Calculated properties

[HSE06 hybrid DFT] zinc-blende aluminium phosphide (space group F4̄3m, cubic), Si_P: zero-phonon line energy E_ZPL for capture of an electron by the defect with charge 0 = 1.49 eV, reorganisation energy λ for electron capture by a centre of charge 0 = 0.40 eV, average phonon energy for electron capture in charge state 0 = 46 meV, lower-bound Huang-Rhys factor for capture of an electron by the defect with charge 0 = 8.7, classical energy barrier to non-radiative electron capture by the defect in charge state 0 = 0.75 eV, peak emission energy Eem for electron capture at charge 0 (if radiative) = 1.09 eV
[optB88-vdW] Cu3Au-type InPt₃, Sn_Pt, 1 in every 24 substituted (remark: doubtful: it includes the strain energy of another functional's geometry): substitution energy = -0.51 eV
[r2SCAN meta-GGA] (001)-oriented Ti₄SiC₂ surface (space group Cmcm, orthorhombic), top layer Ti, then C: workfunction = 3.04 eV
[r2SCAN meta-GGA] TiGa3 (space group I4/mmm): bare conduction-electron plasma energy Ep = 4.30 eV, lowest unscreened intraband plasma energy over electric-field directions = 3.13 eV, lowest plasmon energy = 15.25 eV, solar absorptivity of the opaque material = 43 %, T_lum (film thickness 10 nm) = 13 %, width of the photon-energy range with hyperbolic dispersion = 0.00 eV
[r²SCAN+rVV10] NpBa₂Rb₃S₆ (space group C2/m, monoclinic): EFG tensor eigenvalue Vzz for Ba = 7.95 ×10²¹ V/m², asymmetry parameter of the electric field gradient at Ba = 0.07, size of the Ba NMR quadrupolar coupling CQ = 45.4 MHz, highest-frequency Ba NQR line = 22.7 MHz
[r2SCAN meta-GGA] HfPtSr₂O₆ (space group C2/m, monoclinic): energy above the convex hull = 0.0 meV atom⁻¹, cohesive energy per atom = 5.97 eV/atom, density = 8.27 g cm⁻³, DFT+SOC formation energy = -2.714 eV/atom
[r2SCAN meta-GGA] RhGe2 (space group I4/mcm): density of states at the Fermi level = 0.35 per eV per atom
[r2SCAN meta-GGA] Sn₂In₂Mg₅ (space group C2/m, monoclinic): plasma energy ħω_p = 5.56 eV, square root of the mean-square Fermi velocity = 8.79 ×10⁵ m/s, ρ·λ = 14.9 ×10⁻¹⁶ Ω m², min. plasma freq. = 4.74 eV, Drude plasma energy (maximum over directions) = 5.94 eV, ρ0λ along the best axis = 13.1 ×10⁻¹⁶ Ω m²
[r²SCANh] PbFe12O19 (space group P63/mmc): site-resolved spin magnetic moment of Fe = 3.95 Bohr magnetons, site-resolved spin magnetic moment of O = 0.41 Bohr magnetons
[GGA-PBE] crocoite (lead(II) chromate): formation energy per atom = -1.69 eV/atom; vs expt.: formation enthalpy -910 kJ/mol (298 K)
[r2SCAN meta-GGA] TcKF₈ (space group P4/nmm, tetragonal): mean net atomic charge of K from Bader analysis = 0.94 e, mean net atomic charge of Tc from Bader analysis = 3.12 e, mean net atomic charge of F from Bader analysis = -0.51 e
[r²SCAN with HSE06 band edges] NaBS2 (space group R-3c), F on S's site, site 18e at 0.24 0 0.25, in the growth that favours it most: energy of formation for net charge +1 with the electron chemical potential at the VBM = -0.52 eV, energy of formation for net charge 0 with the electron chemical potential at the VBM = 2.00 eV, energy of formation for net charge -1 with the electron chemical potential at the VBM = 5.45 eV
[GGA-PBEsol] Zn₂BeMgS₄ (space group I4̄2m, tetragonal): ε(0) = 8.2
[r²SCAN+DMFT at 600 K with a fixed double counting] MnRe₂V (space group Fm3̄m, cubic), double counting: fixed, bands: r2scan, kelvin: 600: percentage of magnetic-ion-derived states at the poorer edge of the DMFT gap Eg, reported as 0 if Eg is zero or set by a wide band = 0.00 %
[r2SCAN meta-GGA] Al₇ZnBa₂ (space group P4̄m2, tetragonal): formation energy per atom = -0.28 eV/atom
[r²SCAN+rVV10 shifted to the HSE06 gap] Ag₄Ba₄Si₂Te₉ (space group Pbam, orthorhombic): theoretical absorption onset relative to the band gap = 0.66 eV, optical absorption edge at 10 μm⁻¹ (direct transitions only) = 2.18 eV, α at 589 nm (direct transitions only) = 8.1 per μm, ideal solar cell efficiency for a 0.5 μm thick absorber with direct absorption only = 15.2 %
[r²SCAN+rVV10] film of hexagonal Sr(0001) on cubic LuNiSb(110) (remark: this method failed a lab check: work of separation): work of separation per unit area = 1.45 J/m²
[r2SCAN meta-GGA] Ba5Au2In (space group I4/mcm), (001) surface, ending in half a plane of In over 2 Ba: mean in-plane tensile surface stress = 0.1 N/m
[r2SCAN meta-GGA] LuAgC₂O₆ (space group C2/c, monoclinic): EFG tensor eigenvalue Vzz for C = 2.84 ×10²¹ V/m², asymmetry parameter of the electric field gradient at C = 0.17
[r2SCAN meta-GGA] ZnZr₃O (space group Cmcm, orthorhombic): stiffness coefficient c11 = 250 GPa, stiffness coefficient c12 = 112 GPa, stiffness coefficient c13 = 90.1 GPa, stiffness coefficient c22 = 220 GPa, stiffness coefficient c23 = 87.1 GPa, stiffness coefficient c33 = 244 GPa
[r2SCAN meta-GGA] ScCuSrSe₂S (space group Cmcm, orthorhombic), 600 K: median mean free path of heat carriers = 9.8 nm, median velocity of the phonons responsible for heat conduction = 2.3 km s⁻¹, median relaxation time of heat-carrying phonons = 4.0 ps
[r2SCAN meta-GGA] Ti2IrZn5 (space group Pbam): volume-specific absorption cross-section σ_abs/V of a small sphere in H₂O (400–700 nm) = 17 μm²/μm³, volume-specific absorption cross-section σ_abs/V of a small sphere in H₂O (700–1350 nm) = 4.6 μm²/μm³
[PET-MAD-S 1.6 (machine-learned potential)] C15 Co₂Ti (space group Fd3̄m, cubic): frequency of the lowest Γ-point optical mode (negative values denote imaginary frequencies) = 39.25 cm-1
[HSE06 hybrid DFT] InHf (space group P4/nmm, tetragonal): DOS near EF (about ±0.2 eV) = 0.505 states/eV per atom, average Fermi velocity = 5.240 10⁵ m/s
[r2SCAN meta-GGA] Ag₆ZrHf (space group Pmm2, orthorhombic): theoretical fundamental gap including spin–orbit effects = 0.00 eV
[r2SCAN meta-GGA] Cr₂VB₂ (space group P4/mbm, tetragonal): stiffness coefficient c11 = 609 GPa, stiffness coefficient c12 = 162 GPa, stiffness coefficient c13 = 150 GPa, stiffness coefficient c33 = 572 GPa, stiffness coefficient c44 = 217 GPa, stiffness coefficient c66 = 190 GPa
[r2SCAN meta-GGA] ZrY (space group Pbcm, orthorhombic): inverse volume compressibility = 51.4 GPa
[r²SCAN + spin-orbit coupling] Sr2MgBi2 (space group Cmc21) (remark: The undoped crystal's own electrons and holes change the coefficient by 10 μV/K or more up to 10¹⁸ per cm³ at 600 K and up to 10¹⁹ at 900 K, and the second set's often at heavier doping and lower temperature too. Those values hang on the gap, and on giving electrons and holes the same relaxation time. r2SCAN usually makes a gap too narrow. HSE06 gives these bands a gap of 0.47 eV): undoped thermopower at 300 K with ∇T along c = 238 μV/K, undoped thermopower at 600 K with ∇T along c = 49 μV/K, undoped thermopower at 900 K with ∇T along c = 17 μV/K
[HSE06 + spin-orbit coupling] (UO2)2(C2O4)(OH)2·2H2O (space group P-1), electrons (remark: The electrons are so heavy that they may hop rather than move in bands, which the calculation assumes): peak thermoelectric power factor per relaxation time at 300 K = 2.3 ×10¹⁰ W/(m K² s), peak thermoelectric power factor per relaxation time at 600 K = 1.6 ×10¹⁰ W/(m K² s), peak thermoelectric power factor per relaxation time at 900 K = 1.2 ×10¹⁰ W/(m K² s)
[r²SCAN+rVV10] C₁₈H₁₈N₂ (space group P1̄, triclinic): energy above the convex hull = 254 meV atom⁻¹, cohesive energy per atom = 4.93 eV/atom, density = 1.27 g cm⁻³
[r²SCAN with HSE06's shift] amorphous Ta93Al7 oxide (remark: a learned potential made the glass): theoretical optical band gap Eg from the Tauc plot = 4.703 eV, n (λ = 633 nm) = 2.103
[WC] Ti₂HfC₃ (space group P3m1, trigonal): formation energy per atom = -0.21 eV/atom